Calculated properties

We ran r²SCAN+U on F₆MnSi (P2₁/c, No. 14) and found that its first-neighbor distance r(Si–F) is 1.69 angstrom and its first-neighbor distance r(Mn–F) is 2.12 angstrom.
We ran optB88-vdW on cinnabar-type HgTe (-2% biaxial strain parallel to (112̄0)) and found that its strain energy is 4.115 meV per atom and its mean in-plane stress σ∥ (positive = tensile) is -1.046 GPa.
When Fe₅Ga (Cmmm, No. 65) is calculated with r2SCAN meta-GGA, the bare intraband plasma frequency ħω_p is 5.63 eV, the smallest principal Drude plasma energy ħω_p is 5.51 eV, the lowest bulk plasmon energy is 16.60 eV, the plasmonic quality factor −ε1/ε2 at 633 nm is 0.19, the absorptance averaged over the solar spectrum in the opaque limit is 37 % and the visible light transmittance of a 10 nm film is 27 %.
When Ga₂TaV (Amm2, No. 38) (-0.8% biaxial strain parallel to (001)) is calculated with DFT (PBEsol), the mean atomic volume is 15.0 Å3/atom.
When the (11-20) surface of NaLiCuF6 (P312) (5.0 Å film) is calculated with r2SCAN meta-GGA, the E_vac − E_VBM is 8.89 eV.
When CrS₂ (P3̄m1, No. 164) is calculated with r²SCAN+rVV10, the shear modulus of elasticity is 30.0 GPa, the elastic modulus is 76.5 GPa, the Poisson coefficient is 0.27, the ρ_calc is 3.73 g/cc, the bulk modulus is 51.8 GPa and the universal elastic anisotropy (AU) is 1.4.
When GePSb (Pm, No. 6) (calculated at 600 K) is calculated with r²SCAN+rVV10, the a-axis κph within one 100 nm crystallite is 2.1 W/mK, the single-grain lattice thermal conductivity κl (b axis, 100 nm grain) is 5.7 W/mK and the intragrain lattice thermal conductivity along c for a grain size of 100 nm is 1.5 W/mK.
We ran r2SCAN meta-GGA on MnPdCu2 (Pmmn) and found that its mean atomic volume is 13.2 Å3/atom.